Simulation summary

compound, space group, theory, result
AlB2-type niobium diboride, -, rev-vdW-DF2, unit cell volume (3 atoms) 27.91 Å³
Ti2NbGaH, P4/mmm, DFT-r2SCAN, volume of the unit cell 67.40 Å³; number of atoms in the cell 5
Sr2SnSe5, "P2_12_12, #18", r2SCAN+rVV10, cell volume V 1728 Å³; number of atoms in the cell 64; volume per atom 27.00 Å³
CuAl3P2Se2, "P-4m2, #115", ωB97X, volume of the conventional unit cell 170.1 Å³; number of formula units Z 1; volume per atom 21.26 Å³
Sr2Pd3Sn4Ge, "P-4m2, #115", DFT-r2SCAN, volume of the unit cell 237.5 Å³; number of atoms in the cell 10; volume per atom 23.75 Å³
ordered ZrTa0.5Nb0.5, "Immm, #71", r2SCAN+rVV10, conventional cell volume 159.4 Å³; number of atoms in the cell 8
InGa2P2Sb, "Cm, #8", PET-OMAD-S (machine-learned potential), unit cell volume (Z = 2) 291.6 Å³; volume per atom 24.30 Å³
SrEuI2F2, "P4mm, #99", r2SCAN+rVV10, volume of the conventional unit cell 156.4 Å³; number of atoms in the cell 6; volume per atom 26.07 Å³
CdHgZnS3, P21, Stillinger-Weber (force field), unit cell volume 277.6 Å³; number of atoms in the cell 12; volume per atom 23.13 Å³
Cr3Mo, "Fm-3m, #225", LAK, unit cell volume (Z = 4) 207.4 Å³
Ba2MnCrO6, "P4/mmm, #123", MACE-MPA-0 (machine-learned potential), unit cell volume 130.6 Å³; number of formula units Z 1; volume per atom 13.06 Å³
Ca4Sn2SeO7, "Pm, #6", r2SCANh, unit cell volume (14 atoms) 202.6 Å³